[HSE06+D3] orthorhombic Zn₂BaAs₂ in Pnma, orthorhombic: net magnetization = 0.00 μB/atom
[r²SCAN] monoclinic Al₂ZnSe₂S₂ in C2, monoclinic: refractive index for light polarized at θ = 88° from z and φ = 180° from x = 2.266, refractive index n_b (E ∥ b) = 2.270, refractive index for light polarized at θ = 2° from z and φ = 0° from x = 2.292
[r²SCAN] hexagonal GaIrBa in P6₃/mmc, hexagonal: resistivity × MFP, worst axis = 29.1 ×10⁻¹⁶ Ω m²
[r²SCAN] La2PdGe3 in Pmm2: N_5d(E_F) of La in states/(eV·La atom) = 0.48, N_4f(E_F) of La in states/(eV·La atom) = 0.059, N_4d(E_F) of Pd in states/(eV·Pd atom) = 0.13, N_4s(E_F) of Ge in states/(eV·Ge atom) = 0.031, N_4p(E_F) of Ge in states/(eV·Ge atom) = 0.17
[r²SCAN] A-site-ordered perovskite Fe₄Cu₃EuO₁₂, (100) slab: surface energy γ = 1.34 J m⁻²
[HSE06] Fe3V2W(PO4)6 in R3: largest absolute integrated magnetization in any Fe atomic sphere = 4.05 Bohr magnetons, largest absolute integrated magnetization in any V atomic sphere = 2.28 Bohr magnetons, largest absolute integrated magnetization in any W atomic sphere = 0.41 Bohr magnetons
[r²SCAN] rhombohedral Cr₈Mn₃ZnS₁₆ in R3m, rhombohedral: Curie temperature = 64 K, magnetic transition temperature from mean-field theory (MFT) = 148 K, Curie–Weiss θ = 38 K, energy span of the magnon dispersion = 46 meV, spin-wave exchange stiffness D = 23 meV Å², A_ex = 0.35 pJ/m
[r2SCAN+U] tetragonal MoCrAlO₆ in P4₂nm, tetragonal, temp. 300 K: frequency below which phonons contribute 50% of κ_L = 99 1/cm, frequency below which phonons contribute 90% of κ_L = 248 1/cm
[r²SCAN] cubic SnNpF₆ in Fm3̄m, cubic: Np–F nearest-neighbor distance = 2.18 Å, Sn–F nearest-neighbor distance = 2.38 Å
[HSE06] La2AgF8 in C2/m, (110) surface, ending in F over LaF, from the bulk band edges: surface ionisation energy = 8.56 eV
[r2SCAN+rVV10 and r2SCAN] K2SnBr6 in P4/mnc: frequency of the strongest IR mode = 217 1/cm, band strength A of the most intense IR absorption = 213 km/mol, ΣI_IR = 810 km/mol, highest LO frequency of the IR-active modes = 236 1/cm
[r²SCAN] orthorhombic Mg₅Y₆Sb in Cmmm, orthorhombic: spectral extent of optical hyperbolicity = 0.00 eV, mean imaginary part of the interband dielectric function from 800 to 2500 nm = 27
[r²SCAN] Sr2Ni2In in C2/c: ε_1 at 633 nm = -6.0, imaginary relative permittivity (2nk) at 633 nm = 15
[r2SCAN + spin-orbit coupling] pyrite-type MgSe₂, holes: Seebeck coefficient α for a doping density of 1e+18/cm³ at 900 K = 747 μV K⁻¹, Seebeck coefficient α for a doping density of 1e+19/cm³ at 900 K = 548 μV K⁻¹, Seebeck coefficient α for a doping density of 1e+20/cm³ at 900 K = 350 μV K⁻¹, Seebeck coefficient α for a doping density of 1e+21/cm³ at 900 K = 156 μV K⁻¹
[r²SCAN] BaAuO2 in C2/m: E(VB) − E(VB−1) = 0.26 eV
[r2SCAN+rVV10 with HSE06 band edges] R3m BaTiO3(11-20) on Fm-3m SrS(100): barrier height for holes going from BaTiO₃ to SrS = -1.49 eV, barrier height for electrons going from SrS to BaTiO₃ = -1.24 eV
[r2SCAN+rVV10] monoclinic Nb₂SiTe₄ in P2/m, monoclinic: N_4d(E_F) of Nb in states/(eV·Nb atom) = 0.54, N_3p(E_F) of Si in states/(eV·Si atom) = 0.048, N_5s(E_F) of Te in states/(eV·Te atom) = 0.004, N_5p(E_F) of Te in states/(eV·Te atom) = 0.12
[r²SCAN] La3Zn2Ga9 in Immm: mean Bader atomic volume of lanthanum = 22.6 Å³, mean Bader atomic volume of zinc = 17.4 Å³, mean Bader atomic volume of gallium = 20.0 Å³
[HSE06] La_Ti at the C49-TiSi₂(010)/Si(001) interface, impurity sheet density 1.69×10¹⁴ cm⁻² (remark: the contact is strongly strained; a lone dopant may differ; an idealized interface; the same calculation in r2SCAN failed its lab check): interface segregation energy relative to bulk C49-TiSi₂ = -3.51 eV
[r²SCAN] tetragonal RhMgCaGe₂ in I4̄m2, tetragonal: formation energy from the elements = -0.59 eV atom⁻¹
[r²SCAN] orthorhombic YBaON in Pca2₁, orthorhombic: absolute value of the nuclear quadrupole coupling constant of nitrogen = 0.570 MHz, highest pure quadrupole resonance frequency of nitrogen = 0.563 MHz
[r²SCAN] hexagonal Al₃NiY₁₀ in P6₃/mmc, hexagonal: N_4d(E_F) of Y in states/(eV·Y atom) = 0.77, N_3d(E_F) of Ni in states/(eV·Ni atom) = 0.25, N_3p(E_F) of Al in states/(eV·Al atom) = 0.31
[r²SCAN] Ti3Mn2Ag in P4/mmm: unscreened free-carrier plasma energy ħω_p = 3.48 eV, smallest principal Drude plasma energy ħω_p = 3.43 eV, lowest plasmon energy = 11.10 eV, solar-weighted absorptance of an optically thick sample = 42 %, T_vis of a 10 nm film = 12 %, spectral extent of optical hyperbolicity = 0.00 eV
[r²SCAN] orthorhombic IrCo₂Mo in Amm2, orthorhombic: d(log moment)/d(log volume) = 2.37, K = 260 GPa
[r²SCAN] monoclinic Pt₄Pd₂Rh₃ in C2/m, monoclinic: EFG tensor eigenvalue V_zz for Pd = -0.35 ×10²¹ V/m², absolute value of the nuclear quadrupole coupling constant of palladium = 5.53 MHz, highest pure quadrupole resonance frequency of palladium = 1.66 MHz
[HSEsol] tetragonal GaIn₄Sc₅ in P4/mmm, tetragonal, (110) slab, 9.0 Å thick layer: work function = 3.83 eV
[r²SCAN] trigonal Al₂CrNb₃C₂ in P3m1, trigonal, Sn_Al (15-fold site), 1-in-8 replacement: substitutional energy = 0.51 eV
[r²SCAN] orthorhombic Zn₂NiMg₂ in Ibam, orthorhombic: unscreened free-carrier plasma energy ħω_p = 4.83 eV, smallest principal Drude plasma energy ħω_p = 3.97 eV, lowest plasmon energy = 11.88 eV, quasi-static Q_LSPR (−ε_1/ε_2) at 633 nm = 0.79, solar-weighted absorptance of an optically thick sample = 26 %, T_vis of a 10 nm film = 20 %
[the Bethe-Salpeter equation (on r2SCAN's bands)] monoclinic Al₃BN₄ in Cm, monoclinic: BSE binding energy of the lowest singlet exciton = 0.312 eV, f_osc (first bright exciton, optimal polarization) = 2.6 per nm³, total oscillator strength per unit volume of the lowest-energy bright exciton = 0.88 per nm³, energy of the first non-dark singlet exciton relative to the lowest singlet = 0.000 meV, first bright exciton energy above S_1 = 0.000 meV
[r²SCAN] tetragonal Al₂Ir₂La in I4/mmm, tetragonal: formation energy from the elements = -0.91 eV atom⁻¹
[r2SCAN+rVV10] Fm-3m Pd(100) on Fm-3m NiO(100) (remark: this method failed a lab check: work of separation): work of separation per unit area = 1.82 J m⁻²
[rVV10] C10H5ClO3 in P-1, at 6 GPa (remark: doubtful): hole effective mass (harmonic mean over directions) = 6.234 m₀